Calculated properties

LiAlI4 (lithium tetraiodoaluminate) (I-4) was studied in DFT (LDA), where its ΔEf equals -1.24 eV per atom. Within DFT (r2SCAN), Ta2V3Ge (P63/mmc) is found to have a bulk modulus B0 of 199 GPa. Within DFT (r2SCAN), Pd4InBi (C2/m) is found to have a distance between the nearest palladium and indium atoms of 2.76 angstrom and a distance between the nearest palladium and bismuth atoms of 2.80 angstrom. Rh3Al (P63/mmc) was studied in DFT (r2SCAN), where its Rh 4d partial density of states at the Fermi level per eV per Rh atom equals 0.73 and its Al 3p partial density of states at the Fermi level per eV per Al atom equals 0.12. Within r2SCAN shifted to the HSE06 gap, Ba3CaPb2O6 (P-3m1) is found to have a static refractive index n(0) of 2.11, an ion-clamped dielectric constant of 4.44, an index of refraction n for 589 nm light of 2.20, a zero-frequency electronic birefringence Δn(0) of 0.017, a birefringence value (Δn) at λ = 589 nm of 0.003 and a constringence of 16. CdZn3SSe3 (Cm) was studied in DFT (PBEsol), where its directional harmonic mean hole mass ⟨1/mh*⟩⁻¹ equals 0.240 m_0. Within DFT (r2SCAN), Fe13Si3 (Pm-3m) is found to have an electronic density of states at the Fermi level N(EF) of 0.71 per eV per atom. Within DFT (r2SCAN), BaSr3Mn4O12 (R-3m) (remark: without LO-TO splitting) is found to have a highest-frequency Γ mode without LO–TO splitting of 770 cm^-1. CaSc3Al8 (P3m1) was studied in DFT (r2SCAN), where its mean Bader atomic volume of calcium equals 13.5 Å3, its mean Bader atomic volume of scandium equals 13.2 Å3 and its mean Bader atomic volume of aluminum equals 21.4 Å3. cubic rubidium germanium iodide was studied in r2SCAN+rVV10, where its ΔEf equals -0.85 eV per atom. TiOCl (titanium(III) oxychloride) (Pmmn) was studied in r2SCAN+U+rVV10, where its electron effective mass m* equals 2.40 m_0. CdGa4P4S (R3m) (T = 300 K) was studied in DFT (r2SCAN), where its 50% quantile of the κL-weighted phonon frequency distribution for a 100 nm grain size equals 94 cm^-1 and its 90% quantile of the κL-weighted phonon frequency distribution for a 100 nm grain size equals 157 cm^-1. Zr6CS3 (P21/c) was studied in DFT (r2SCAN), where its Zr 4d partial density of states at the Fermi level per eV per Zr atom equals 0.76, its C 2p partial density of states at the Fermi level per eV per C atom equals 0.082 and its S 3p partial density of states at the Fermi level per eV per S atom equals 0.095. TiAs2O6Cl2 (P-3) was studied in SevenNet-0+D3(BJ) (machine-learned potential), where its C44 equals 7.68 GPa and its Voigt-Reuss-Hill Poisson ratio ν_VRH equals 0.141. alpha-manganese thiogallate was studied in DFT (r2SCAN), where its Mn RMS displacement per axis at 0 K equals 0.054 angstrom, its Ga RMS displacement per axis at 0 K equals 0.044 angstrom and its S RMS displacement per axis at 0 K equals 0.053 angstrom. Within DFT (r2SCAN), a neutral selenium-on-silver antisite defect (Se_Ag) (site 2 of 2) in Rb2Ag2ZrSe2Te2 (C2) (36-atom simulation cell) is found to have a net μ_spin per cell of 1 Bohr magnetons and a maximum site-projected spin moment of 0.142 Bohr magnetons. SrZnSb (C2/m) was studied in r2SCAN and r2SCAN+rVV10, where its frequency of the highest polar LO mode equals 180 cm^-1. Ba2Mg16In (R3m) was studied in DFT (r2SCAN), where its In-site Vzz equals -5.18 ×10²¹ V/m², its In-site field-gradient asymmetry parameter equals 0.00, its absolute value of the nuclear quadrupole coupling constant of indium equals 96.7 MHz and its highest pure quadrupole resonance frequency of indium equals 16.1 MHz. Within r2SCAN+rVV10, La6GeSi2Br3 (C2/m) is found to have a real part of the dielectric function at 633 nm of 6.0 and an imaginary part of the dielectric function at 633 nm of 6.6. Within hybrid DFT (HSE06), IrPdNi2Ge2 (P4mm) is found to have a computed E_gap of 0.00 eV. BaSrNiCu (R3m) was studied in r2SCAN+rVV10, where its unscreened Drude plasma energy equals 3.30 eV, its minimum unscreened ħω_p over polarizations equals 3.16 eV, its plasmonic figure of merit −ε′/ε″ at 633 nm equals 0.03, its total solar absorptance of an opaque surface equals 46 % and its visible transmittance T_vis at a film thickness of 10 nm equals 36 %. Within r2SCAN+rVV10 with HSE06 band edges, the KErS2(10-14)/SrF2(110) interface, lattice match 2 (remark: 4f levels left out) is found to have a valence band lineup (KErS2 measured from SrF2) of 4.86 eV and a conduction band lineup (KErS2 measured from SrF2) of -1.02 eV. A (110)-oriented slab of Ti4FeNi (~8 Å thick, outermost Fe replaced by Co) was studied in hybrid DFT (HSE06), where its computed E_gap equals 0.00 eV. Sc2Te3 (scandium(III) telluride) (C2/c) was studied in r2SCAN+rVV10 shifted to the HSE06 gap, where its n(589 nm) at 17° from the a axis equals 3.88, its nb(589 nm) equals 4.19 and its refractive index n for 589 nm light polarised at 36° to the c axis equals 4.77. CaZnIrO5 (C2/c) was studied in DFT (r2SCAN), where its absolute local spin moment on Ir including SOC equals 0.96 Bohr magnetons. Bi12SnO20 (I23) was studied in DFT (r2SCAN), where its energy above the convex hull equals 16 meV/atom, its E_coh equals 3.98 eV per atom, its calculated density equals 9.06 g/cm^3 and its formation energy with SOC equals -1.169 eV per atom. Within DFT (r2SCAN), BaMg3Rh (Pm-3m) is found to have a CIE 1976 lightness of 72, a redness (a*) of -3, a yellowness (b*) of 0.00 and a C* of 3. Within r2SCAN+U+rVV10, VO2F (vanadium dioxyfluoride) (P21/c) is found to have a ΔEf of -2.44 eV per atom. rosiaite-type lead metaantimonate was studied in hybrid DFT (HSE06), where its net spin moment equals 0.00 μB per atom. Within DFT (PBEsol), LaCo2As2 (I4/mmm) is found to have a spin-resolved e-ph coupling parameter λ (minority spin) of 0.81 and a transport EPC parameter in the minority spin channel of 0.48. Within hybrid DFT (HSE06), Ba3MgNp2O9 (P-3m1) is found to have a computed E_gap of 2.61 eV. A bismuth substitutional on zinc (Bi_Zn) in LN-type zinc metastannate (1 of 8 replaced) was studied in DFT (r2SCAN), where its a equals 5.367 angstrom, its c equals 14.07 angstrom, its average distance from the dopant site to its 3 nearest neighbors equals 2.261 angstrom and its relative variation of the volume per atom equals 4.125 %.